CaMgF<sub>4</sub> (space group C2/c) by DFT-r2SCAN => unit cell volume (24 atoms) 293.5 Å³
FeAmTeO<sub>6</sub> (space group P-31c) by r2SCAN+U => cell volume 236.2 Å³, number of atoms in the cell 18, volume per atom 13.12 Å³
Ge<sub>2</sub>SSe (space group Pmn2<sub>1</sub>) by rev-vdW-DF2 => unit cell volume 178.4 Å³, number of formula units Z 2
Na<sub>2</sub>(OH)I (space group I4/mmm) by DFT-PBE => unit cell volume (40 atoms) 1211 Å³
Rh<sub>4</sub>As<sub>4</sub>SeS<sub>3</sub> (space group R3) by PET-OMAD-S+D3(BJ) (machine-learned potential) => volume of the unit cell (hexagonal axes) 569.4 Å³, number of formula units Z 3, volume per atom 15.82 Å³
La<sub>3</sub>In<sub>2</sub>Ga (space group P-3m1) by DFT-PBEsol => volume of the unit cell (6 atoms) 169.4 Å³
AgCuZnGeS4 (space group I-4) by DFT-HSE06 => conventional cell volume (Z = 2) 324.5 Å³, volume per atom 20.28 Å³
CaGa<sub>2</sub> (space group Fd-3m) by PET-OMat-S (machine-learned potential) => conventional cell volume (24 atoms) 510.4 Å³